First-principles data

formula, symmetry, system, functional, result
trigonal Sc2O(11-20) surface, #164, 4.8-Å-thick slab, DFT (PBEsol), E_surf 1.4 J m-2
monoclinic Na2Sc2TiSe6, #12, -, DFT (r2SCAN), energy above the convex hull 26 meV atom⁻¹; cohesive energy (E_coh) 4.40 eV atom⁻¹; theoretical density 4.13 g/cc